DFT results

monoclinic Cd4GeSe6 [#9] was studied in r²SCAN+rVV10, where its shortest Ge–Se bond length equals 2.32 Å and its shortest Cd–Se bond length equals 2.64 Å.
orthorhombic BaHgSnS4 [#40] was studied in r²SCAN+rVV10, where its barium 5p occupation number per atom equals 6.0, its VBM-referenced center of mass of the occupied Ba 5p partial DOS equals -11.73 eV, its mercury 5d occupation number per atom equals 9.9, its VBM-referenced center of mass of the occupied Hg 5d partial DOS equals -5.91 eV, its tin 5s occupation number per atom equals 1.2 and its VBM-referenced center of mass of the occupied Sn 5s partial DOS equals -8.10 eV.
Within r²SCAN+rVV10, Cs8Sb2Te [Immm] is found to have a pressure derivative of the band gap of 75.7 meV/GPa, a calculated ∂Eg/∂(ln V) of -0.92 eV, a calculated logarithmic volume derivative of the minimum direct bandgap of -1.52 eV and a bulk modulus (K) of 12.1 GPa.
monoclinic Rb2Cu2PuTe4 [#12] was studied in r²SCAN+rVV10, where its D(EF) with spin-orbit interaction equals 0.48 per eV per atom.